First-principles data

hexagonal lead disulfide (space group P63mc) was studied in DFT-HSE06, where its electron effective mass equals 0.31 m_0. Within r2SCAN+DMFT at 600 K with a fixed double counting, monoclinic Mg3NiTi5N9 (space group C2/m) (double counting: fixed, bands: r2scan, kelvin: 600) is found to have a DMFT magnetic-ion character of the band-edge states (lesser of the two edge values, 0 if there is no gap or a broad band defines it) of 0.00 %. FeSi-type PdGa was studied in DFT-HSE06, where its density of states N(E) averaged over approximately E_F ± 0.2 eV equals 0.211 states/eV per atom. Within DFT-r2SCAN, rhombohedral CaZn3SeTe3 (space group R3m) is found to have a volume per atom of 30 A^3/atom. monoclinic Rb2CdZn2S4 (space group C2/m) was studied in DFT-HSE06, where its computed smallest direct band-gap energy E_g,dir equals 3.01 eV and its computed SOC-corrected band gap equals 3.01 eV. Within r2SCAN+U, orthorhombic TiNbO4 (space group Cmmm) is found to have an elastic constant C44 of 98.8 GPa, an elastic constant C55 of 110 GPa and an elastic constant C66 of 36.3 GPa. a (010)-oriented orthorhombic AgCuAu2Sn2 surface (space group Cmme) (d_slab = 13.3 Å) was studied in DFT-r2SCAN, where its density of states N(E) averaged over approximately E_F ± 0.2 eV equals 0.371 states/eV per atom. Free carriers (electrons) in orthorhombic NbSbO4 (space group Pna21) was studied in HSE06 + SOC, where its highest power factor normalised by the relaxation time at 300 K equals 14 ×10¹⁰ W/(m K² s), its highest power factor normalised by the relaxation time at 600 K equals 20 ×10¹⁰ W/(m K² s) and its highest power factor normalised by the relaxation time at 900 K equals 22 ×10¹⁰ W/(m K² s). Within DFT-r2SCAN, tetragonal AgBiPdF6 (space group P42nm) is found to have an electron effective mass of 17.00 m_0. monoclinic Ti3VN3 (space group Cm) (spin-orbit: if heavy) was studied in r2SCAN with the coupling to phonons, where its electronic heat capacity coefficient calculated with r2SCAN, after any correction for spin-orbit interaction equals 10.29 mJ/(mol K²). rhombohedral Bi2Se3(0001) covered by cubic InAs(111)A was studied in r2SCAN+rVV10, where its work of separation equals 0.45 J m⁻² and its shortest nearest-neighbor distance across the interface equals 2.95 Å. Within r2SCAN+rVV10, monoclinic C4H6MnN6O3 (space group P21/c) is found to have a total magnetic moment per atom of 0.0 μ_B/atom. orthorhombic SrMgSi (space group Pnma) was studied in r2SCAN + SOC (remark: The undoped crystal's own electrons and holes change the coefficient by 10 μV/K or more up to 10¹⁸ per cm³ at 300 K, up to 10¹⁹ at 600 K and up to 10²⁰ at 900 K, and the second set's often at heavier doping and lower temperature too. Those values, of which some even have their sign reversed, hang on the gap, and on giving electrons and holes the same relaxation time. r2SCAN usually makes a gap too narrow. HSE06 gives these bands a gap of 0.35 eV), where its S (undoped, τ ∝ 1/DOS, 300 K) equals -189 uV/K, its S (undoped, τ ∝ 1/DOS, 600 K) equals -154 uV/K and its S (undoped, τ ∝ 1/DOS, 900 K) equals -89 uV/K. monoclinic Ca2N2F (space group C2/c) (biaxially strained by +2% in the (001) plane, cell otherwise fixed) was studied in DFT-PBEsol, where its frequency of the lowest Γ-point optical mode (negative values denote imaginary frequencies) equals 137.5 cm^-1. tetragonal RaCoCl4 (space group I41/amd) was studied in r2SCAN+U+rVV10, where its computed smallest direct band-gap energy E_g,dir equals 3.77 eV and its computed SOC-corrected band gap equals 3.72 eV. Within DFT-r2SCAN, monoclinic Ti5VC6 (space group C2/m) is found to have an Im ε_inter at ħω = 0.5 eV of 18, an Im ε_inter at ħω = 0.75 eV of 11, an Im ε_inter at ħω = 1 eV of 11, an Im ε_inter at ħω = 1.25 eV of 13, an Im ε_inter at ħω = 1.5 eV of 17 and an Im ε_inter at ħω = 2 eV of 19. monoclinic ordered ScSi1.5Ge1.5 (space group C2/m) was studied in DFT-HSE06, where its computed bandgap energy equals 0.0 eV. A (100)-oriented surface of monoclinic AgTiO(AsO4) (space group C2/c) (terminated by O over O and AgTiOAs, from the bulk band edges) was studied in DFT-r2SCAN, where its surface IP equals 6.5 eV. rhombohedral GdTi6Sn4 (space group R-3m) was studied in DFT-r2SCAN (remark: metallic, and in good metals electrons carry most of the heat), where its B/G equals 1.80, its compressional wave velocity equals 5.07 km/s, its transverse sound velocity equals 2.86 km/s, its mean sound speed equals 3.18 km/s, its Debye temperature T_D equals 347 K and its minimum lattice thermal conductivity κ_min equals 0.81 W/m-K. Within DFT-HSE06, BeSiAsP (space group Cc) is found to have a computed bandgap energy of 1.7 eV. Within DFT-r2SCAN, tetragonal Pd2AgAu (space group I4/mmm) is found to have a ΔH_f of -0.1 eV per atom. Within r2SCAN+rVV10, orthorhombic TeSe2 (space group Cmmm) is found to have a DOS(E_F) of 0.16 per eV per atom. Within r2SCAN+U, tetragonal CeZrMoO6 (space group P42nm) is found to have an energy above hull (E_hull) of 135 meV per atom and a ρ of 5.85 g/cm^3. a (111)-oriented T-Mg3Mn2Al18 surface (terminated by 3 Al over Mg3Mn and, on the other side, terminated by Mg over 3 Al) was studied in DFT-r2SCAN, where its surface energy averaged over both terminations equals 0.99 J m⁻² and its mean tensile surface stress τ (in-plane average) equals 2.2 N/m. trigonal Cs4Au6S5 (space group P31m) was studied in DFT-r2SCAN (remark: signs depend on the cell's orientation), where its second-harmonic generation coefficient d33 equals 8.01 pm/V, its second-harmonic generation coefficient d31 equals -2.15 pm/V and its second-harmonic generation coefficient d11 equals -0.54 pm/V. Within DFT-PBEsol, trigonal Ta2MoAl8Ni (space group P3m1) is found to have a density of states N(E) averaged over approximately E_F ± 0.4 eV of 0.329 states/eV per atom. A missing Sm atom (VSm) in rhombohedral NaSmSe2 (space group R-3m) was studied in DFT-HSE06 (remark: further charges may be stable; 4f levels left out), where its (3+/1+) charge transition level above the VBM equals 0.40 eV, its (3+/1+) charge transition level below the CBM equals 2.14 eV, its (1+/1-) charge transition level above the VBM equals 0.93 eV, its (1+/1-) charge transition level below the CBM equals 1.61 eV, its (1-/3-) charge transition level above the VBM equals 1.09 eV and its (1-/3-) charge transition level below the CBM equals 1.45 eV. Within DFT-r2SCAN, triclinic Y4Zr3O12 (space group P1) is found to have a total magnetic moment per atom of 0.0 μ_B/atom. Within DFT-r2SCAN, NbNi15Si4 (space group P4/mmm) is found to have a volume per atom of 11 A^3/atom. Within DFT-r2SCAN, monoclinic Li4Sr3Si2N6 (space group C2/m) (600 K) is found to have a cubic anharmonicity of the forces at classical thermal amplitudes as a percentage of the harmonic term of 22, a four-phonon scattering as a percentage of all scattering of heat-carrying phonons of 16 and a percentage of lattice thermal conductivity from wave-like tunnelling of 33. Fe3Al2Si3O12 (space group Ia-3d) (element: Fe) was studied in harmonic phonons (r2SCAN+U, with PBEsol+U's Born charges), where its r2SCAN+U frequency of the lowest zone-center optical mode (imaginary reported as negative) equals 103 cm^-1, its ω_max(Γ) (r2SCAN+U, no LO-TO splitting) equals 1040 cm^-1, its lowest vibrational frequency among modes that double the unit cell (r2SCAN with Hubbard U, negative for an unstable mode) equals 96 cm^-1, its imaginary soft-mode frequency from r2SCAN with a Hubbard U correction (most negative value, 0 if none) equals 0 cm^-1, its maximum phonon frequency ω_max calculated with r²SCAN+U equals 1040 cm^-1 and its mean phonon wavenumber at the r²SCAN+U level equals 465 cm^-1. Within DFT-r2SCAN, a (0001)-oriented hexagonal Zr2Ta3Ir surface (space group P63/mmc) (terminated by a half-occupied layer of Ir over Zr) is found to have an azimuthally averaged tensile surface stress of 2.4 N/m.